Computed values

compound & symmetry & system & functional & remark & result \\
\hline
hexagonal BaZnGe (barium zinc germanide) & P6$_{3}$/mmc, #194 & - & PBEsol & - & N(E) within ~0.2 eV of E$_{F}$ 0.297 states/eV per atom \\
trigonal Zr$_{5}$Se$_{8}$Te$_{2}$ & P3m1, #156 & - & LDA & - & N(E) within ~0.4 eV of E$_{F}$ 0.244 states/eV per atom \\
orthorhombic ZrNb intermetallic & Pmmn, #59 & - & r2SCAN & - & shear elastic modulus 31.7 GPa; E-modulus 87.1 GPa; Poisson's ratio σ 0.38; mass per unit volume 7.41 g/cm³; B 117 GPa; elastic anisotropy (universal index) 0.87 \\
trigonal ZrRuP (zirconium ruthenium phosphide) & P31m, #157 & substitutional arsenic impurity at the phosphorus site (next to 3 Ru and 6 Zr), substituted fraction x = 1/9 & LAK & doubtful: it includes the strain energy of another functional's geometry & substitution energy E$_{sub}$ 0.8 eV \\
rhombohedral ZnTiF$_{6}$ (zinc titanium fluoride) & R$\bar{3}$, #148 & substitutional sulfur impurity at the fluorine site, at the chemical potential limit most favorable to the defect & r2SCAN with HSE06 band edges & further charges may be stable & defect formation energy with E$_{F}$ halfway between the VBM and CBM 2.12 eV \\
C15H7FO2 & P-1 & - & r2SCAN+rVV10 & - & incompressibility 14 GPa \\
IrPd3 & I4/mmm & - & PET-MAD-S 1.6 (machine-learned potential) & - & V/N 15 Å3/atom \\
CuAu5Zn8 & I-4 & - & r2SCAN & - & product of resistivity and electron mean free path along the least favourable axis 14.9 ×10⁻¹⁶ Ω m² \\
Mg2Sn3O8 & C2/m & - & r2SCAN & - & highest lattice vibrational frequency 714 cm⁻¹; highest longitudinal-optic mode frequency at the Brillouin zone centre 711 cm⁻¹; phonon band centre 376 cm⁻¹; Θ$_{D}$ from the first moment of the phonon DOS 722 K; maximum phonon gap width Δω$_{max}$ 0 cm⁻¹; vibrational zero-point energy 69.9 meV per atom \\
melt-quenched amorphous zirconium hafnium lanthanum oxynitride (Hf/(Zr+Hf+La) = 0.37, La/(Zr+Hf+La) = 0.24, N/(N+O) = 0.29) & - & - & r2SCAN with HSE06's shift & a learned potential made the glass & computed Tauc gap 3.482 eV; n (λ = 633 nm) 2.357 \\
Ag2CdSnSe2S2 & C2 & - & r2SCAN+rVV10 shifted to the HSE06 gap & - & refractive index for 589 nm light polarised parallel to the b-axis 2.72; refractive index at 589 nm at 9° to the c axis 2.73; index of refraction at 589 nm approximately perpendicular to the bc-plane 2.99 \\
monoclinic Ge$_{2}$TeSe & Pm, #6 & tellurium vacancy & HSE06 & further charges may be stable & (2+/+) level relative to the valence band maximum 0.20 eV; (2+/+) level's depth below the conduction band minimum 0.00 eV; (+/0) level relative to the valence band maximum 0.20 eV; (+/0) level's depth below the conduction band minimum 0.00 eV \\